Simulation summary

Formula & Symmetry & Method & Remark & Result \\
\hline
ZrGa$_8$ & #139 & GGA-PBE & - & cell volume 329.5 Å³; number of formula units Z 2 \\
NaCaTi$_3$NbV$_2$Co$_6$Sb$_8$ & #6 & r²SCAN & - & cell volume (Z = 1) 422.2 Å³ \\
Fe6Sn3Si2Ge & P-6m2 & GGA-PBEsol & - & cell volume 180.2 Å³; number of formula units Z 1 \\
Sr2Pd6Ga & C2/m & GGA-PBEsol & - & cell volume 334.9 Å³; number of atoms in the cell 18 \\
Mn4Fe2PbSi & P-4m2 & GGA-PBEsol & doubtful & cell volume 97.81 Å³; number of formula units Z 1; volume per atom 12.23 Å³ \\
CsSmCdSe3 & Cmcm & r2SCAN+rVV10 & - & cell volume (Z = 4) 766.3 Å³ \\
L12 Ni$_3$Mn & - & LAK & - & cell volume 47.51 Å³; number of formula units Z 1 \\
PbSn4SeTe4 & I4/mmm & SevenNet-0 (machine-learned potential) & - & cell volume (Z = 2) 647.5 Å³ \\